A15 Zr₃Au / r²SCAN / density of states N(E) averaged over approximately EF ± 0.4 eV 0.945 states/eV per atom / highest Γ-point phonon frequency of the simulation cell 233.7 cm^-1
Ti₃Ir₂NiInAl₂ (Amm2, #38) / GGA-PBEsol / density of states N(E) averaged over approximately EF ± 0.4 eV 0.482 states/eV per atom
Fe₃Ge₅Se₂Te₆ (Cm, #8) / GGA-PBEsol / density of states N(E) averaged over approximately EF ± 0.4 eV 0.659 states/eV per atom / DOS spin polarization near EF -32.57 % / highest spin moment of any atom 2.063 μ_B
Ti₃S₅Te (P3m1, #156), neutral missing sulfur atom (site 5 of 5), 36-atom cell / GFN1-xTB (tight binding) / density of states N(E) averaged over approximately EF ± 0.4 eV 1.730 states/eV per atom
Ba₂MgCdAu₄Zn₄ (C2/m, #12) / HISS / density of states N(E) averaged over approximately EF ± 0.4 eV 0.370 states/eV per atom
LaRhPF (P4/nmm, #129), neutral missing fluorine atom, 32-atom cell / r²SCAN / density of states N(E) averaged over approximately EF ± 0.4 eV 0.503 states/eV per atom
Al₃N₂As (P3m1, #156), on the lattice of Ga3N2As / r2SCAN-L / density of states N(E) averaged over approximately EF ± 0.4 eV 0.097 states/eV per atom
Ni9Si2Sb (P4/mmm), Co substituting for Ni (site 2 of 4), 5.56% Co / r2SCAN+rVV10 / density of states N(E) averaged over approximately EF ± 0.4 eV 0.628 states/eV per atom
Ag2In2SeSTe2 (R3m), 2 + 2 superlattice / MS-PBEl / density of states N(E) averaged over approximately EF ± 0.4 eV 0.285 states/eV per atom
Cr₃Mo₃Si₂ (R3̄, #148), +1% uniaxial strain along [1-100] / GGA-PBEsol / density of states N(E) averaged over approximately EF ± 0.4 eV 0.623 states/eV per atom / strain energy Es 1.357 meV per atom / σ (uniaxial, tension positive) 3.390 GPa
L21 NbCo₂Ga / GGA-PBEsol / density of states N(E) averaged over approximately EF ± 0.4 eV 0.520 states/eV per atom / DOS spin polarization near EF 8.74 % / highest spin moment of any atom 0.990 μ_B / magneto-crystalline anisotropy energy per atom (positive values indicate an easy axis) 0.000 meV per atom / uniaxial magnetocrystalline anisotropy constant Ku (positive for easy axis) 0.000 MJ/m³ / μ_orb of the most magnetic element 0.035 μ_B
MnFe₄PdNi₄ (P4mm, #99) / SCAN+rVV10 / density of states N(E) averaged over approximately EF ± 0.4 eV 0.611 states/eV per atom / DOS spin polarization near EF -52.33 % / highest spin moment of any atom 3.699 μ_B